First-principles data

In2Mn2N3Cl3 (P-6m2, hexagonal) was studied in PET-OMat-S (machine-learned potential), where its unit cell volume (Z = 1) equals 168.4 Å³.
Within DFT-PBEsol, NiRu2Si2 (Pmma, orthorhombic) is found to have a volume of the conventional unit cell (10 atoms) of 134.6 Å³ and a volume per atom of 13.46 Å³.
CsCl-type LaAg (Pm-3m, cubic) was studied in PET-OMATPES (a learned potential that was trained on r2SCAN), at its own relaxed structure and not DFT's, where its cell volume (Z = 1) equals 55.50 Å³ and its volume per atom equals 27.75 Å³.
CsBrF2 (P63/mmc) was studied in BLYP, where its unit cell volume equals 268.1 Å³, its number of formula units Z equals 2 and its volume per atom equals 33.51 Å³.
FeNiB (Fmmm, orthorhombic) was studied in DFT-r2SCAN, where its cell volume V equals 212.6 Å³ and its number of atoms in the cell equals 24.
Within DFT-HSE06, Li2ZnO2 (P42/nmc, tetragonal) is found to have a unit-cell volume (10 atoms) of 96.40 Å³.
Within DFT-r2SCAN, Ag2CuSn (P3m1, trigonal) is found to have a volume of the unit cell of 72.42 Å³ and a number of atoms in the cell of 4.
Within revPBE, AuNiPdSn (P3m1, trigonal) is found to have a cell volume of 71.64 Å³ and a number of formula units Z of 1.
Ti4TaC2N3 (R-3m, rhombohedral) was studied in DFT-r2SCAN, where its unit cell volume (hexagonal axes) equals 298.8 Å³ and its number of atoms in the cell equals 30.
MnFeZn2 (Fm-3m) was studied in DFT-r2SCAN, where its volume of the unit cell (16 atoms) equals 213.6 Å³.
Within DFT-PBE, Ta3NbCo8 (R3m, rhombohedral) is found to have a unit cell volume (hexagonal axes) of 455.2 Å³ and a number of formula units Z of 3.
Within r2SCAN+rVV10, PdAsS (P213, cubic) is found to have a unit cell volume (Z = 4) of 212.4 Å³ and a volume per atom of 17.70 Å³.
Mg3Ag4 (R-3, rhombohedral) was studied in DFT-r2SCAN, where its unit cell volume (hexagonal axes, Z = 6) equals 749.7 Å³.
Zr2Cd (I4/mmm, tetragonal) was studied in DFT-r2SCAN, where its cell volume (Z = 2) equals 133.5 Å³.
Mn2FeGeN (P4/mmm, tetragonal) was studied in DFT-r2SCAN, where its unit-cell volume equals 61.05 Å³ and its number of formula units Z equals 1.
Within PET-OMat-S (machine-learned potential), Cd9ZnHg2S12 (Cm, monoclinic) is found to have a unit cell volume (Z = 2) of 1236 Å³.
Within DFT-PBEsol, BaSrTi2O6 (P4/mmm) is found to have a volume of the conventional unit cell (10 atoms) of 121.9 Å³.
Within DFT-PBEsol, ScPtC2 (P4/nmm, tetragonal) is found to have a unit cell volume (8 atoms) of 96.99 Å³.
Within rVV10, TaMoS3Te (P3m1, trigonal) is found to have a unit cell volume of 126.5 Å³ and a number of atoms in the cell of 6.
Within PET-OMAD-S (machine-learned potential), Cd2Mg2SeTe3 (P3m1, trigonal) is found to have a conventional cell volume of 256.1 Å³ and a number of formula units Z of 1.
La4PtIn3 (Pmm2, orthorhombic) was studied in DFT-r2SCAN, where its unit cell volume equals 247.5 Å³ and its number of atoms in the cell equals 8.
Within r2SCAN+rVV10, TaSe2 (Pm, monoclinic) is found to have a unit cell volume (Z = 2) of 134.0 Å³ and a volume per atom of 22.33 Å³.
Within DFT-r2SCAN, MnZn3S2Te2 (R-3m) is found to have a volume of the unit cell (hexagonal axes, Z = 3) of 482.6 Å³.
Within DFT-r2SCAN, OsRh2Ir2 (C2/m, monoclinic) is found to have a volume of the conventional unit cell of 139.5 Å³, a number of formula units Z of 2 and a volume per atom of 13.95 Å³.
Within r2SCAN+rVV10, ordered Mg0.75Cd0.25Sb2 (C222, orthorhombic) is found to have a volume of the unit cell (24 atoms) of 739.9 Å³ and a volume per atom of 30.83 Å³.
Mn3Pt7Au2 (C2221, orthorhombic) was studied in DFT-r2SCAN, where its cell volume V equals 738.2 Å³ and its number of atoms in the cell equals 48.
MnNi2AuN (P4/mmm) was studied in DFT-HSE06, where its unit-cell volume (5 atoms) equals 60.01 Å³ and its volume per atom equals 12.00 Å³.
ZnCd2O3 (Cc) was studied in DFT-r2SCAN, where its cell volume V (24 atoms) equals 350.3 Å³ and its volume per atom equals 14.60 Å³.
Within DFT-r2SCAN, Mg3Cu2Be (Fd-3m) is found to have a volume of the unit cell of 1445 Å³ and a number of atoms in the cell of 96.
Within r2SCAN0, Cd2Mg3ZnS6 (P1, triclinic) is found to have a unit-cell volume (12 atoms) of 273.6 Å³ and a volume per atom of 22.80 Å³.
Within DFT-HSE06, SrMgO4 (C2, monoclinic) is found to have a volume of the conventional unit cell (Z = 2) of 147.3 Å³ and a volume per atom of 12.28 Å³.
Within MACE-MPA-0 (machine-learned potential), tetragonal BaTiO3 is found to have a unit-cell volume (Z = 1) of 67.18 Å³ and a volume per atom of 13.44 Å³.